{"formula": "KSrYCl₆", "sg": "P3̄1c", "xc": "r2SCAN+rVV10 shifted to the HSE06 gap", "photon energy hν at the 1 per micron onset of direct absorption [eV]": 6.78, "computed absorption onset relative to the band gap [eV]": 0.11, "photon energy hν at the 10 per micron onset of direct absorption [eV]": 6.86, "589 nm absorption coefficient due to k-conserving transitions [per μm]": 0.00, "photovoltaic efficiency limit of a 0.5 μm film from direct optical transitions [%]": 0.0}
{"formula": "thallous dihydrogen phosphate", "sg": "P2₁/c", "xc": "r2SCAN shifted to the HSE06 gap", "photon energy hν at the 1 per micron onset of direct absorption [eV]": 5.61, "computed absorption onset relative to the band gap [eV]": 0.09, "photon energy hν at the 10 per micron onset of direct absorption [eV]": 6.17, "589 nm absorption coefficient due to k-conserving transitions [per μm]": 0.00, "photovoltaic efficiency limit of a 0.5 μm film from direct optical transitions [%]": 0.0}